Simulation summary

Compound	Space group	Functional	Result
Br1 Ge1 I2 K1	P4/mmm	SevenNet-0 (machine-learned potential)	unit-cell volume 193.6 Å³; number of atoms in the cell 5; volume per atom 38.73 Å³
Ca2 Fe1 O6 V1	P4/mmm	SevenNet-0 (machine-learned potential)	unit-cell volume 114.7 Å³; number of atoms in the cell 10; volume per atom 11.47 Å³
Hf3SnO8	Pmm2	MACE-MPA-0+D3(BJ) (machine-learned potential)	unit-cell volume 133.9 Å³; number of atoms in the cell 12
Ca1 In1	Pm-3m	r²SCAN	unit-cell volume 56.72 Å³; number of formula units Z 1
Ti3InN	Pm-3m	r²SCAN	unit-cell volume (Z = 1) 73.13 Å³; volume per atom 14.63 Å³
cesium hexabromouranate(IV) (Cs2UBr6)	Fm-3m	GGA-PBEsol	unit-cell volume (Z = 4) 1331 Å³
Al1 Ca1 Pt2 Si1	P4/nmm	PET-OMat-S (machine-learned potential)	unit-cell volume 182.2 Å³; number of atoms in the cell 10
Al3 Ni2 Ru1	P4/mmm	GGA-PBEsol	unit-cell volume 73.65 Å³; number of formula units Z 1